Computed values

* KNaTiO3 in C2/c, no. 15, neutral oxygen vacancy defect, O-rich conditions: r2SCAN formation enthalpy 6.13 eV
* Sn2Ge5Si9 in P1, no. 1, neutral silicon vacancy defect (site 4 of 9), 32-atom cell, chemical potentials of the pure elements: PBEsol formation enthalpy 1.40 eV
* RuAgF6 in R-3, no. 148, neutral interstitial silver, 32-atom cell, chemical potentials of the pure elements: SCAN (remark: doubtful: it includes the strain energy of another functional's geometry) formation enthalpy 0.36 eV
* Nb2C in Pnma, neutral C vacancy, C-rich: r2SCAN formation enthalpy 3.18 eV
* BaMgGa3 in I-4m2, neutral Ba-on-Mg antisite, 25-atom cell, from the pure elements: r2SCAN formation enthalpy 1.66 eV
* Ga3AlSb4 in Amm2, no. 38, neutral antimony vacancy defect (next to 2 Al and 2 Ga), 32-atom cell, chemical potentials of the pure elements: r2SCAN (remark: doubtful: it includes the strain energy of another functional's geometry) formation enthalpy 3.59 eV
* calcite-type ScBO3, neutral boron vacancy defect, B-rich conditions: r2SCAN formation enthalpy 10.08 eV
* Cu2BeGeS4 in I-42m, no. 121, neutral sulfur vacancy defect, S-rich conditions: r2SCAN formation enthalpy 2.29 eV
* ScAg3Al2 in P6_3/mmc, no. 194, neutral interstitial carbon, 36-atom cell, chemical potentials of the pure elements: r2SCAN formation enthalpy 0.36 eV
* La4Cu3RhO12 in P2_1/c, no. 14, neutral copper vacancy defect, Cu-rich conditions: r2SCAN formation enthalpy 3.01 eV
* VMo2TaS8 in P3m1, no. 156, neutral tantalum-on-molybdenum antisite (site 2 of 2), 36-atom cell, chemical potentials of the pure elements: PET-OMat-S (machine-learned potential) (remark: doubtful: it includes the strain energy of another functional's geometry) formation enthalpy -0.48 eV
* Bi2SiO5 in Cmc2_1, no. 36, neutral bismuth vacancy defect, Bi-rich conditions: r2SCAN formation enthalpy 6.17 eV